Calculated properties

## CaMgN$_4$Sr$_2$Zn$_2$ [Amm2]
HSE06 hybrid DFT results
cell volume: 339.0 Å³
number of atoms in the cell: 20
volume per atom: 16.95 Å³

## O$_6$SrV$_2$ [Pnma]
r2SCAN meta-GGA results
conventional cell volume: 449.3 Å³
number of formula units Z: 4

## Rh$_4$RuSi$_5$ [Cmmm]
PET-OMat-S (machine-learned potential) results
cell volume V (20 atoms): 261.6 Å³

## C6H4B2N2SeCl6 [C2/c]
r2SCAN+rVV10 results
unit cell volume (84 atoms): 1322 Å³
volume per atom: 15.74 Å³

## CrFe$_{11}$Si$_4$ [R-3m]
DFT (PBE) results
unit cell volume (hexagonal axes): 523.7 Å³
number of atoms in the cell: 48

## Nb$_3$Ru$_2$Ta$_3$ [I4mm]
r2SCAN meta-GGA results
unit cell volume: 269.5 Å³
number of formula units Z: 2
volume per atom: 16.85 Å³

## BaZn [Cmcm]
r2SCAN meta-GGA results
conventional cell volume: 278.8 Å³
number of atoms in the cell: 8
volume per atom: 34.85 Å³

## Ti2CrCoPt2Al2 [P4mm]
DFT (PBEsol) results
cell volume (Z = 1): 109.0 Å³